Computed values

MoPt3Co2 (P-6m2)
functional: AM05
remark: doubtful: it includes the strain energy of another functional's geometry
formation enthalpy: -0.03 eV atom⁻¹

La2GaN3 (C2/c, no. 15), N monovacancy, at (0, 0.6, 0.25) on a 4e lattice site
functional: DD-RSH-CAM
remark: further charges may be stable
E(3+/+) - E_VBM: 1.05 eV
E_CBM - E(3+/+): 1.66 eV
E(+/0) - E_VBM: 2.42 eV
E_CBM - E(+/0): 0.30 eV

amorphous Ge–Si–Se (33 at.% Ge, 34 at.% Si and 33 at.% Se)
functional: r2SCAN+rVV10
remark: a learned potential made the glass; this method failed its lab check; its conductivities tend to be low
600 K thermal conductivity by the Allen-Feldman (AF) method: 0.247 W/(m·K)

Cr2SiO4 (Fddd, no. 70)
functional: r2SCAN+U
c-axis hole mass mh,c: 3.2 m0
hole mass along the b-axis: 4.3 m0
mh* (∥ a): 42 m0

BaCa2PbI8 (P2/m)
functional: r2SCAN+rVV10
n(Ba 5p) per atom summed over filled states: 6.0
occupied Ba 5p band centre relative to the VBM: -12.28 eV
n(Pb 6s) per atom summed over filled states: 2.0
occupied Pb 6s band centre relative to the VBM: -6.83 eV
n(Pb 6p) per atom summed over filled states: 1.5
n(I 5p) per atom summed over filled states: 5.6

Co2NiCu (P21/m, no. 11), uniaxially strained by +3% along [100], zero transverse strain
functional: hybrid DFT (HSE06)
remark: doubtful: the run may have ended in a false, metastable or unconverged electronic or spin state
net magnetic moment μ: 1.18 Bohr magnetons per atom

MgCuSi2As4 (I-4, no. 82)
functional: DFT (r2SCAN)
interband imaginary permittivity ε″ at 0.5 eV: 27
interband imaginary permittivity ε″ at 0.75 eV: 7.7
interband imaginary permittivity ε″ at 1 eV: 6.2
interband imaginary permittivity ε″ at 1.25 eV: 3.9
interband imaginary permittivity ε″ at 1.5 eV: 2.1
interband imaginary permittivity ε″ at 2 eV: 1.6

Na5Ce3S8 (R-3m)
functional: DFT (r2SCAN)
formation enthalpy: -1.86 eV atom⁻¹

Ba2Sr3Sb3 (P63/mcm, no. 193)
functional: r2SCAN+rVV10
net magnetic moment μ: 0.11 Bohr magnetons per atom

Fe2RhO6 (P42/mnm, no. 136)
functional: r2SCAN+U
elastic tensor component C11: 247 GPa
elastic tensor component C12: 177 GPa
elastic tensor component C13: 152 GPa
elastic tensor component C33: 386 GPa
elastic tensor component C44: 96.3 GPa
elastic tensor component C66: 176 GPa

AgBiSCl2 (Cmcm), Bi on Ag's site
functional: r2SCAN with HSE06 band edges
remark: further charges may be stable
zero-phonon line for hole capture in charge state +1: 1.69 eV
Franck-Condon shift dFC for capture of a hole by a center of charge +1: 0.99 eV
mean phonon energy of the q → q + 1 hole-capture transition with q = +1: 16 meV
lower limit on the Huang–Rhys factor for hole capture by a center of charge +1: 62.5
classical hole capture barrier (q = +1): 0.12 eV
vertical emission energy for radiative hole capture by the +1 state: 0.70 eV

Sc11Ge10 (I4/mmm, no. 139)
functional: DFT (r2SCAN)
width of the photon-energy range with indefinite permittivity: 0.00 eV
CIELAB chroma C*ab: 1
color coordinate L*: 76
a*: -1
CIE b*: 1
lowest principal plasma energy: 0.84 eV

α-SrCN2, Sr-site Ba, optimal growth conditions for forming the defect
functional: r2SCAN with HSE06 band edges
formation energy at the VBM for charge state 0: 0.24 eV
formation energy at the VBM for charge state -1: 5.61 eV
formation energy at the VBM for charge state -2: 9.85 eV

RhAl3S6 (R-3, no. 148)
functional: hybrid DFT (HSE06)
formation enthalpy: -1.02 eV atom⁻¹

Ca2Ni6As5 (I4/mmm)
functional: DFT (r2SCAN)
plasma energy: 3.97 eV
square root of the mean-square Fermi velocity: 3.91 ×10⁵ m/s
product of resistivity and mean free path: 13.0 ×10⁻¹⁶ Ω m²
minimum plasma energy ħω_p: 2.92 eV
maximum plasma frequency: 4.40 eV
ρλ product along the best axis: 10.7 ×10⁻¹⁶ Ω m²

Mn6In2N (P4/mmm, no. 123)
functional: DFT (PBEsol)
net magnetic moment μ: 1.22 Bohr magnetons per atom

orthorhombic MnCoSi, (Co_Mn + Mn_Co) defect complex, charge: 0
functional: DFT (r2SCAN)
antisite pair formation energy (nearby sites): 1.38 eV

Ba2SrTi2O7 (I4/mmm, no. 139)
functional: hybrid DFT (HSE06)
calculated band-gap energy: 3.45 eV

Bi2Sb2SSeTe4 (Cm)
functional: rVV10
lowest zone-center optical phonon frequency (negative if imaginary): 32.73 cm⁻¹

NaPbYF6 (P42nm)
functional: DFT (r2SCAN)
shortest Y–F bond length: 2.17 Å
shortest Na–F bond length: 2.30 Å
shortest Pb–F bond length: 2.41 Å

W3MoTe2Se2S4 (P3m1)
functional: r2SCAN+rVV10
DOS(EF) (with SOC): 0.07 per eV per atom

C14H12CuN2O10 (P-1, no. 2)
functional: r2SCAN+rVV10
formation enthalpy: -0.58 eV atom⁻¹

Ta2NbTe6 (C2/m, no. 12)
functional: r2SCAN+rVV10
interband imaginary permittivity ε″ at 3 eV: 10
interband imaginary permittivity ε″ at 5 eV: 10

CuSeO4 (Pnma), at 600 K
functional: DFT (r2SCAN)
phonon thermal conductivity along the a axis: 1.7 W/(m·K)
lattice thermal conductivity κl in the b direction: 1.5 W/(m·K)
phonon thermal conductivity parallel to c: 1.3 W/(m·K)